DFT results

Within PBEsol, Al2MoO6 (space group P4_2/mnm) is found to have a unit cell volume of 173.0 Å³ and a number of formula units Z of 2.
Within r2SCAN+U, FeGa3O6 (space group P2_1/m) is found to have a unit cell volume of 214.2 Å³, a number of atoms in the cell of 20 and a volume per atom of 10.71 Å³.